Simulation summary

compound & symmetry & functional & cell volume (Z = 2) [Å³] \\
\hline
potassium ruthenium arsenide (KRuAs) & P4/nmm, #129 & r2SCAN+rVV10 & 168.8 \\